formula, symmetry, case, functional, remark, surface energy [J/m²]
(110) triclinic Ta₈MnLa₇O₈N₁₆ surface, P1, -, r2SCAN meta-GGA, -, 1.50
tetragonal calcium iron silicide (CaFe₂Si₂), I4/mmm, "(101) facet, 10.8 Å film", rMS-RPBEl, doubtful: it includes the strain energy of another functional's geometry, 1.43
(0001) trigonal W-Cu-Al compound WCuAl surface, P3₁12, 10.6 Å film, r²SCAN+SOC, doubtful: it includes the strain energy of another functional's geometry, 1.80
(11-20) hexagonal Hf-Ru-Ga compound HfRuGa surface, P-62m, -, r2SCAN meta-GGA, -, 1.99
(103) orthorhombic Fe-Zn compound Fe₂Zn surface, Immm, -, r2SCAN meta-GGA, -, 1.94
(0001) hexagonal Y-Rh compound YRh₃ surface, P6₃/mmc, -, r2SCAN meta-GGA, -, 1.97
La2FeAlO6, I4/m, "(100) surface, 5.4 Å film", WC, not the ground state; doubtful: it includes the strain energy of another functional's geometry, 1.18
tetragonal magnesium ruthenium oxide (MgRu₂O₆), P4₂/mnm, (101) facet, r2SCAN meta-GGA, -, 1.34
(001) orthorhombic La-Ir-In compound LaIrIn₂ surface, Cmcm, In termination above LaIr, r2SCAN meta-GGA, -, 1.13
(110) half-Heusler PtYbSb surface, -, PtYbSb termination above PtYbSb, r2SCAN meta-GGA, -, 1.04
rhombohedral platinum telluride (PtTe₂), R-3m, (0001) facet, r²SCAN+rVV10, -, 0.20
rhombohedral ytterbium osmium platinum antimonide (YbOs₃PtSb₁₂), R-3, (12-32) facet, r2SCAN meta-GGA, -, 1.08